Q: What does Boltzmann equation in r²SCAN, with Si's mass set to 9 give for rhombohedral V2CrMnSi (No. 160) (temperature: 300, mass of: Si, mass: 9.0) (remark: without scattering by spins)?
A: The phonon thermal conductivity along the b axis at T = 300 K from r²SCAN Boltzmann transport calculations with the mass of one atomic species modified is 137.52 W/(m·K) and the lattice thermal conductivity along the c axis at 300 K (BTE, r2SCAN, one element's mass modified) is 114.37 W/(m·K).

Task: estimate the Boltzmann equation in r²SCAN+rVV10, with Co's mass set to 9 result for tetragonal ZnCoS2 (No. 115) (temperature: 300, mass of: Co, mass: 9.0) (remark: without scattering by spins).
Answer: phonon thermal conductivity along the b axis at T = 300 K from r²SCAN Boltzmann transport calculations with the mass of one atomic species modified 32.12 W/(m·K) and lattice thermal conductivity along the c axis at 300 K (BTE, r2SCAN, one element's mass modified) 21.93 W/(m·K)